Simulation summary

compound  symmetry  method  result
Zr₃Ir₂In₃  P6̄2m, #189  DFT-r2SCAN  E_above_hull 0.0 meV atom⁻¹; cohesion energy 5.55 eV per atom; density of states at the Fermi level 0.31 per eV per atom; γ_band 5.84 mJ/(mol K²); volumetric mass density 10.32 g/cm³; ΔEf with SOC -0.730 eV per atom
EuMoF₆  R3̄, #148  r2SCAN+U  E_above_hull 46 meV atom⁻¹; density of states at the Fermi level 0.43 per eV per atom; γ_band 8.08 mJ/(mol K²); volumetric mass density 4.43 g/cm³
Ag₃CrF₇  Cm, #8  DFT-r2SCAN  E_above_hull 25 meV atom⁻¹; cohesion energy 3.58 eV per atom; density of states at the Fermi level 0.53 per eV per atom; γ_band 13.8 mJ/(mol K²); volumetric mass density 5.70 g/cm³
Mg₃Ta₂O₈  Cmce, #64  DFT-r2SCAN  isochoric heat capacity CV at T = 50 K 31 J/(mol K); isochoric heat capacity CV at T = 100 K 90 J/(mol K); isochoric heat capacity CV at T = 200 K 187 J/(mol K); isochoric heat capacity CV at T = 298 K 239 J/(mol K); isochoric heat capacity CV at T = 600 K 296 J/(mol K); isochoric heat capacity CV at T = 1000 K 313 J/(mol K)